{"compound": "cubic Ca3AgO4", "space_group": "Pm-3m", "method": "DFT (r2SCAN)", "net magnetic moment [μB per formula unit]": 0.00}
{"compound": "monoclinic Tl2Pu2TeSe6", "space_group": "C2/m", "method": "r2SCAN+rVV10", "net magnetic moment [μB per formula unit]": 10.00}
{"compound": "rhombohedral Fe2SnBiO6", "space_group": "R3", "method": "DFT (r2SCAN)", "remark": "another spin order may be lower", "net magnetic moment [μB per formula unit]": 0.65}
{"compound": "rhombohedral Ba2Ge4Te3Se7", "space_group": "R32", "method": "r2SCAN+rVV10", "net magnetic moment [μB per formula unit]": 0.00}
{"compound": "Y2PtSe", "space_group": "P63/mmc", "method": "DFT (r2SCAN)", "net magnetic moment [μB per formula unit]": 0.00}
{"compound": "orthorhombic Cs2VI3F", "space_group": "Immm", "method": "DFT-PBEsol", "remark": "another spin order may be lower", "net magnetic moment [μB per formula unit]": 3.00}
{"compound": "tetragonal Cr4FeB3", "space_group": "I4/mcm", "method": "DFT (r2SCAN)", "net magnetic moment [μB per formula unit]": 0.00}
{"compound": "orthorhombic SrTcO3", "space_group": "Pnma", "method": "hybrid DFT (HSE06)", "net magnetic moment [μB per formula unit]": 0.00}
{"compound": "trigonal RhCo3Pt2", "space_group": "P-3m1", "method": "DFT (r2SCAN)", "remark": "another spin order may be lower", "net magnetic moment [μB per formula unit]": 7.28}
{"compound": "hexagonal Bi2Ge3O9", "space_group": "P63/m", "method": "r2SCAN+rVV10", "net magnetic moment [μB per formula unit]": 0.00}
{"compound": "orthorhombic CuMgVO4(OH)", "space_group": "P212121", "method": "DFT (r2SCAN)", "net magnetic moment [μB per formula unit]": 1.00}
{"compound": "Ni2Mo3O8", "space_group": "P63mc", "method": "MS-PBEl", "remark": "doubtful: a label or description may not fit the structure that was computed; other calculations of this phase find no net moment", "net magnetic moment [μB per formula unit]": 4.00}
{"compound": "orthorhombic dimagnesium silicate", "space_group": "Cmc21", "method": "DFT (r2SCAN)", "net magnetic moment [μB per formula unit]": 0.00}
{"compound": "monoclinic Mg2Zn2Te3Se", "space_group": "C2", "method": "r2SCAN+rVV10", "net magnetic moment [μB per formula unit]": 0.00}
{"compound": "trigonal TiRu3Al2", "space_group": "P-3m1", "method": "revTPSS", "net magnetic moment [μB per formula unit]": 0.00}
{"compound": "CaThNb2O8", "space_group": "C2", "method": "DFT (r2SCAN)", "net magnetic moment [μB per formula unit]": 0.00}
{"compound": "cubic Sc7Co12Ni5", "space_group": "P-43m", "method": "DFT (r2SCAN)", "net magnetic moment [μB per formula unit]": 15.1}
{"compound": "rock-salt ThN", "space_group": "Fm-3m", "method": "DFT (r2SCAN)", "net magnetic moment [μB per formula unit]": 0.00}
{"compound": "orthorhombic Tm3Ru", "space_group": "Pnma", "method": "DFT (r2SCAN)", "remark": "4f moments left out", "net magnetic moment [μB per formula unit]": 0.00}
{"compound": "trigonal cobalt dichloride", "space_group": "P-3m1", "method": "SCAN+rVV10", "remark": "other calculations of this phase find no net moment", "net magnetic moment [μB per formula unit]": 3.0}
{"compound": "Sr2MnCl6", "space_group": "P21/c", "method": "r2SCAN+U+rVV10", "net magnetic moment [μB per formula unit]": 0.00}
{"compound": "monoclinic Fe6RhIr3", "space_group": "P21/m", "method": "DFT (r2SCAN)", "net magnetic moment [μB per formula unit]": 22.93}
{"compound": "monoclinic LiFe5As4", "space_group": "C2/m", "method": "DFT (r2SCAN)", "net magnetic moment [μB per formula unit]": 11.9}
{"compound": "Li2PdAu", "space_group": "Fm-3m", "method": "DFT (r2SCAN)", "net magnetic moment [μB per formula unit]": 0.00}